CrFe4 (I4/mmm) / SCAN (remark: doubtful; another spin order may be lower) / total spin moment: 8.06 μB per formula unit
Hf3Te2 (P4/mnc) / optB86b-vdW / total spin moment: 0.00 μB per formula unit
tetragonal FeCo2Ga4 (I4/mmm, #139) / BEEF-vdW / total spin moment: 0.00 μB per formula unit
tetragonal SrIrPb3 (I4mm, #107) / DFT-r2SCAN / total spin moment: 0.00 μB per formula unit
trigonal Ti2Hg2N (P-3m1, #164) / DFT-r2SCAN / total spin moment: 0.00 μB per formula unit
orthorhombic YMg3AsP2 (Pnma, #62) / r2SCAN+rVV10 / total spin moment: 0.00 μB per formula unit
cubic Zr3Ni3C (Fd-3m, #227) / DFT-PBE / total spin moment: 0.00 μB per formula unit
tetragonal LiMgAs (P4/nmm, #129) / DFT-r2SCAN / total spin moment: 0.00 μB per formula unit
triclinic BaCa7Nb8O24(O2)4 (P1, #1) / DFT-r2SCAN / total spin moment: 0.00 μB per formula unit
orthorhombic LiGaGeO4 (Imma, #74) / DFT-HSE06 / total spin moment: 0.00 μB per formula unit
orthorhombic BiCd2O2(PO4) (Cmc2_1, #36) / DFT-r2SCAN / total spin moment: 0.00 μB per formula unit
tetragonal Sr4HfTiO8 (P4/mbm, #127) / DFT-r2SCAN / total spin moment: 0.00 μB per formula unit
CdZn4O5 (Pna21) / DFT-HSE06 / total spin moment: 0.00 μB per formula unit
FrFeF6 (R-3) / HISS (remark: other calculations of this phase find no net moment) / total spin moment: 3.00 μB per formula unit
Cs4Hf5O12 (P-3m1) / r2SCAN+rVV10 / total spin moment: 0.00 μB per formula unit
monoclinic MoPt2Se4Te2 (C2/m, #12) / rVV10 (remark: another spin order may be lower) / total spin moment: 2.32 μB per formula unit
cubic Fe3Al2B (P4_332, #212) / DFT-PBE (remark: another spin order may be lower) / total spin moment: 4.84 μB per formula unit
rhombohedral LaMo6Se6S2 (R-3, #148) / DFT-PBEsol / total spin moment: 0.00 μB per formula unit
diopside (calcium magnesium disilicate) (C2/c, #15) / DFT-r2SCAN / total spin moment: 0.00 μB per formula unit
LiGaCr4O8 (F-43m) / r2SCAN+U / total spin moment: 0.00 μB per formula unit
tetragonal CaMg6Ga2 (P4/mmm, #123) / DFT-r2SCAN / total spin moment: 0.00 μB per formula unit
tetragonal NdIrSi3 (I4mm, #107) / DFT-PBEsol (remark: other calculations of this phase find no net moment) / total spin moment: 3.25 μB per formula unit
orthorhombic W3MnB4 (Pmm2, #25) / DFT-r2SCAN / total spin moment: 2.68 μB per formula unit
monoclinic AgScHf2O6 (C2/m, #12) / DFT-r2SCAN / total spin moment: 0.00 μB per formula unit
cubic Sr2HfFeO6 (Fm-3m, #225) / AM05 (remark: other calculations of this phase find no net moment) / total spin moment: 2.00 μB per formula unit
tetragonal TiAgCo2 (P4/mmm, #123) / DFT-PBEsol (remark: another spin order may be lower) / total spin moment: 0.79 μB per formula unit
tetragonal Au2ZnGa3 (P4/nmm, #129) / DFT-r2SCAN / total spin moment: 0.00 μB per formula unit
Sc6Co2Al (Immm) / DFT-r2SCAN / total spin moment: 0.00 μB per formula unit
rhombohedral Sc6HfN6 (R-3, #148) / DFT-r2SCAN / total spin moment: 0.00 μB per formula unit
LiAlTi2N4 (P2/m) / DFT-r2SCAN / total spin moment: 0.00 μB per formula unit
tetragonal Ba2ThTiO6 (P4/mmm, #123) / DFT-r2SCAN / total spin moment: 0.00 μB per formula unit
hexagonal YAuSn (P6_3mc, #186) / DFT-r2SCAN / total spin moment: 0.00 μB per formula unit